Computed values

Ca2Cl3GeLaS4 (Cmc21, No. 36) by r2SCAN + spin-orbit coupling => SOC-corrected r2SCAN band gap 2.86 eV
ordered Sn0.5Si0.5F3 (C2/c, No. 15) by r2SCAN + spin-orbit coupling => SOC-corrected r2SCAN band gap 5.45 eV
Hf2N2Se (Immm) by r2SCAN + spin-orbit coupling => SOC-corrected r2SCAN band gap 2.35 eV
BaCl2·H2O (Pnma, No. 62) by r2SCAN + spin-orbit coupling => SOC-corrected r2SCAN band gap 5.89 eV